formula	symmetry	system	method	remark	result
Ga₂In₂Se₃Te	No. 8	under biaxial strain of -1% in the (100) plane	rVV10	-	lowest optical phonon at the zone centre (negative if imaginary) 40.80 cm⁻¹
Tl3Cu2O4	C2/c	-	r²SCAN	-	electron mass (at 23° from c) 1.0 m_e; electron mass (at 23° from the normal to the bc plane) 1.8 m_e; electron mass (along b) 5.0 m_e
Zn₂Ni₃Zr	No. 164	-	r²SCAN	-	resistivity times mean free path along worst axis 26.0 ×10⁻¹⁶ Ω m²; spin polarisation of current -4 %
Ta₂CoMg₂O₈	No. 15	600 K	r2SCAN+U	-	lattice thermal conductivity (a) 2.5 W/(m K); lattice thermal conductivity (b) 2.6 W/(m K); lattice thermal conductivity (c) 3.3 W/(m K)
GaIn₂F₆	No. 12	-	r²SCAN	-	energy of formation -2.53 eV/atom
Pt₃Ru₃Nb₂	No. 47	-	r²SCAN	-	resistivity times mean free path along worst axis 18.4 ×10⁻¹⁶ Ω m²
2D heterostructure SnS/ZrS₂	-	-	r2SCAN+rVV10	unreliable, as it has next to no gap	binding energy 17.86 meV/Å²; spacing 3.194 Å; interface dipole -0.464 eV
CdCu₂SiTeSe₃	No. 8	Al-on-Si substitution, at the chemical potential limit most favorable to the defect	r2SCAN with HSE06 band edges	-	formation energy with Fermi level in mid gap 0.29 eV
silica (SiO₂)	No. 20	Cu interstitial	r2SCAN with HSE06 band edges	-	zero phonon line (hole capture at charge 0) 5.38 eV; relaxation energy (hole capture at charge 0) 1.62 eV; emission peak if radiative (hole capture at charge 0) 3.76 eV; emission width at 300 K (hole capture at charge 0) 0.76 eV
MoSi₂–3C-SiC (001) interface	-	-	r²SCAN	-	interface energy 2.32 J/m²
C₃₀H₃₆N₂O₂	No. 2	-	r2SCAN+rVV10	-	nearest neighbours (H–N) 1.02 Å; nearest neighbours (C–H) 1.08 Å; nearest neighbours (C–O) 1.24 Å; nearest neighbours (C–C) 1.38 Å
Nb₂TaTi₃GeSi₂	No. 8	-	GGA-PBEsol	-	energy of formation -0.67 eV/atom
Al₂K₃As₃	No. 11	As-on-Al antisite	HSE	-	transition level above valence band (+2/+1) 0.29 eV; transition level below conduction band (+2/+1) 1.80 eV; transition level above valence band (+1/0) 0.54 eV; transition level below conduction band (+1/0) 1.55 eV; transition level above valence band (0/-2) 1.31 eV; transition level below conduction band (0/-2) 0.78 eV
MgScO(BO3)	Pnma	-	r²SCAN	-	strongest infrared line 1220 cm-1; strongest infrared line's intensity 1131 km/mol; total infrared intensity 5863 km/mol; highest polar longitudinal frequency 1428 cm-1
2H-tungsten diselenide	-	defect pair of a P-on-Se substitution and a Mo-on-W substitution	HSE	-	binding energy (positive if they attract) (Mo_W(0) + P_Se(0) → Mo_W–P_Se(0)) -0.01 eV; binding energy (positive if they attract) (Mo_W(0) + P_Se(-1) → Mo_W–P_Se(-1)) 0.00 eV
Rh₄YLa	No. 216	-	r²SCAN	-	colour CIELAB (L*) 82; colour CIELAB (a*) 7; colour CIELAB (b*) 5; colour CIELAB (C*) 8
4H-aluminum nitride	No. 186	-	r²SCAN	-	hole mass (in the ab plane) 4.2 m_e; hole mass (along c) 0.63 m_e
Ni₂MgO₃	No. 71	-	GGA-PBEsol	-	density of states within about 0.4 eV of the Fermi level 0.392 states/eV per atom; spin polarisation near the Fermi level -4.52 %; largest spin moment on one atom 1.466 μB
Gd₂CuSe₄O₁₂	No. 14	-	r²SCAN	-	electron mass (along c) 3.9 m_e; electron mass (along b) 6.1 m_e
AgCu₃La₂As₄	No. 115	-	r²SCAN	-	nearest neighbours (Cu–As) 2.38 Å; nearest neighbours (Ag–As) 2.64 Å; nearest neighbours (La–As) 3.23 Å
MgTeO₄	No. 14	600 K	r²SCAN	-	frequency below which heat is carried in 100 nm grains (50%) 115 cm-1; frequency below which heat is carried in 100 nm grains (90%) 296 cm-1
β-lead(II) oxide	No. 57	Tl-on-Pb substitution, at the chemical potential limit most favorable to the defect	r2SCAN+rVV10 with HSE06 band edges	-	formation energy with Fermi level in mid gap 0.26 eV
barium pentatitanate (BaTi₅O₁₁)	No. 14	O vacancy, Wyckoff site 4e at 0.48, 0.24, 0.24, growth conditions giving the lowest defect formation energy	r2SCAN with HSE06 band edges	further charges may be stable	formation energy with Fermi level in mid gap -1.18 eV
Co₄Ba₃Ge₄	No. 217	-	r²SCAN	-	unscreened plasma energy of free electrons 1.32 eV; lowest plasmon 11.97 eV; plasmonic quality −ε1/ε2 at 633 nm 0.00; sunlight absorbed by an opaque piece 48 %; daylight through a 10 nm film 30 %; mean interband ε2 from 800 to 2500 nm 33